First-principles data

r²SCAN+SOC run on wurtzite zinc(II) selenide, holes in the valence band finished: maximum PF/τ at 600 K with a Seebeck coefficient of at least 100 μV/K in magnitude = 17 ×10¹⁰ W/(m K² s)
r²SCAN+rVV10 shifted to the HSE06 gap run on strontium calcium tin telluride (SrCa2SnTe4) in P2/m, no. 10 finished: refractive index at 589 nm in a direction 10° from the a axis = 3.20, 589 nm refractive index for polarization 29° off the c-axis = 3.30, refractive index n along [010] at λ = 589 nm = 3.34
HSE06+SOC run on junction between AlP and InGaP (43.75% In), pseudomorphic on GaAs(001) finished: electron barrier from AlP into In0.4375Ga0.5625P = 0.494 eV, hole barrier from AlP into In0.4375Ga0.5625P = -0.425 eV, calculated band gap of AlP = 1.886 eV, calculated band gap of In0.4375Ga0.5625P = 1.955 eV
r²SCAN with HSE06 band edges run on monocalcium gallate in Pna2_1, no. 33, Ga_Ca, site 4a at 0.18 0.49 0.05 finished: no. of unpaired electrons for defect charge +1 = 0.00, no. of unpaired electrons for defect charge 0 = 1, no. of unpaired electrons for defect charge -1 = 0.00
r2SCAN run on Mn2Pd9Te in P4/mmm finished: magnitude of the Mn spin magnetic moment with spin-orbit coupling = 4.19 μ_B, spin contribution to the total magnetic moment with SOC = 10.29 μB per formula unit
the study of a defect (r²SCAN, along one configuration coordinate) run on Mg2SnGeP4 in I-4, no. 82, Ge-site vanadium finished: FWHM of the defect emission band at 300 K = 0.23 eV, HR factor of the defect = 3.8
r2SCAN run on Y2Ga2Al intermetallic in Immm, no. 71 finished: NN Ga–Ga separation = 2.61 Å, minimum Ga–Al interatomic distance = 2.62 Å, minimum Y–Ga interatomic distance = 3.09 Å
r²SCAN+rVV10 with HSE06 band edges run on ZnTe(110) grown on GdAlO3(001) (remark: 4f levels left out) finished: hole barrier from ZnTe into GdAlO3 = 3.19 eV, electron barrier from GdAlO3 into ZnTe = -1.61 eV
r²SCAN+U run on kotoite-type manganese orthoborate finished: energy above the convex hull = 0.0 meV per atom, density ρ = 4.07 g/cm3 [experimental value: density 4.09 g/cm³ (jimboite, calculated from X-ray cell)]
LDA run on Ba2CaSiO5 in P-42m finished: ω_max(Γ) of the simulation cell = 873.6 cm-1
r2SCAN run on BaMg2(PO4)2 in R-3, no. 148 finished: K0 = 77 GPa
r²SCAN+rVV10 run on Au(111) in contact with Al2O3(01−12) (corundum type) (remark: this method failed a lab check: a work of adhesion's change between two substrates) finished: ideal work of separation = 0.88 J/m2, W_adh (upper limit 2 × metal surface energy) = 0.88 J/m2, contact angle (CA) = 106 deg [experimental value: Au on Al2O3: work of adhesion 0.53 J/m² (polycrystal, solid metal, sintered at 1000 C in air)]
r2SCAN run on M-type gadolinium orthotantalate, (010) facet, 2 O termination above Gd finished: mean of the two principal surface stresses (tension positive) = 1.1 N/m
r²SCAN+U run on barium strontium copper oxide (BaSrCu2O4) in Amm2, no. 38 finished: minimum Cu–O interatomic distance = 1.88 Å, minimum Sr–O interatomic distance = 2.57 Å, minimum Ba–O interatomic distance = 2.58 Å
r2SCAN run on NbPt12Al3 intermetallic in P4/mmm, no. 123, V_Pt (q = 0) (site 4 of 5), 32-atom cell finished: average outward breathing displacement of the defect's nearest neighbours = -0.062 Å, maximum displacement of a host atom from its unrelaxed position = 0.174 Å
HSE06 run on FeTiTe in F-43m finished: calculated band-gap energy = 2.0 eV
r2SCAN run on CaScIn2 intermetallic in Fm-3m, no. 225 finished: plasma frequency ωp = 4.48 eV, Fermi-surface rms average of vF = 6.16 ×10⁵ m/s, figure of merit ρ0λ = 15.8 ×10⁻¹⁶ Ω m²
r2SCAN run on Cu3Zn3Ga intermetallic in Cmmm, no. 65 finished: D(EF) = 0.24 per eV per atom
r²SCAN+rVV10 with HSE06 band edges run on Cd4Te3Se in P-43m, Tb on Cd's site, in the growth that favours it most (remark: further charges may be stable) finished: formation energy E_f of the defect with charge +1 for a Fermi level at the top of the valence band = 0.53 eV, formation energy E_f of the defect with charge 0 for a Fermi level at the top of the valence band = 1.95 eV
HSE06 run on MoPt3 intermetallic in Pm-3m, no. 221 (remark: doubtful: it includes the strain energy of another functional's geometry) finished: heat of formation = -0.2 eV/atom
MS0 run on scandium hafnium phosphide (ScHf2P) in Cmcm, no. 63 (remark: doubtful: it includes the strain energy of another functional's geometry) finished: heat of formation = -0.7 eV/atom
r²SCAN+rVV10 run on C26H26Cu2N8O8 in P-1, no. 2 finished: cell volume per atom = 10 Å³/atom
r²SCAN with HSE06 band edges run on lithium tungsten oxide (Li4WO5) in P-1, no. 2, Nb_W finished: no. of unpaired electrons for defect charge +2 = 1, no. of unpaired electrons for defect charge +1 = 0.00, no. of unpaired electrons for defect charge 0 = 1, no. of unpaired electrons for defect charge -1 = 0.00
r²SCAN+rVV10 run on indium aluminum arsenide (In2AlAs3) in I-4m2, no. 119, at 600 K finished: grain-interior phonon thermal conductivity parallel to a at 100 nm grain size = 4.3 W m-1 K-1, phonon thermal conductivity in the b direction inside one 100 nm grain = 4.3 W m-1 K-1, phonon thermal conductivity in the c direction inside one 100 nm grain = 2.4 W m-1 K-1
r²SCAN+rVV10 run on BaBi2OF10 in P-1, no. 2 finished: magnetic moment per atom = 0.0 μB per atom
HSE06 run on Bi2Cu2ThO4Te2 in I4/mmm, no. 139 finished: calculated band-gap energy = 0.3 eV
r2SCAN run on Mg2CuGa8 intermetallic in P4/mmm, no. 123 finished: volume-specific absorption cross-section σ_abs/V of a small sphere in H₂O (400–700 nm) = 5.1 μm²/μm³, volume-specific absorption cross-section σ_abs/V of a small sphere in H₂O (700–1350 nm) = 1.4 μm²/μm³
r2SCAN run on CsLa(CO3)2 in C2/c, no. 15 finished: Pugh's ratio B/G = 2.51, longitudinal elastic wave velocity (vl) = 4.37 km s⁻¹, shear sound velocity = 2.23 km s⁻¹, Debye velocity = 2.50 km s⁻¹, Debye temperature = 296 K, κ_min = 0.78 W m-1 K-1
r²SCAN+U run on TiNbO4 in C2/m finished: K0 = 166 GPa
HSE06 run on V8O15 in P-1 finished: highest V on-site moment magnitude within atom-centered spheres = 1.41 μ_B
r²SCAN+U run on CuFe2(P2O7)2 in P2_1/c, no. 14 finished: K0 = 62 GPa
r2SCAN run on TiCuZn intermetallic in P-62m, no. 189 finished: worst-axis resistivity scaling figure of merit ρ0 × λ = 39.9 ×10⁻¹⁶ Ω m², current spin polarization = -32 %